When orthorhombic Ca<sub>2</sub>In (space group Pnma) is calculated with r2SCAN+rVV10, the volume of the unit cell is 379.4 Å³ and the number of atoms in the cell is 12. When orthorhombic MnCl<sub>2</sub>·H<sub>2</sub>O (space group Pnma) is calculated with r2SCAN+U+rVV10, the volume of the unit cell (Z = 4) is 373.0 Å³ and the volume per atom is 15.54 Å³.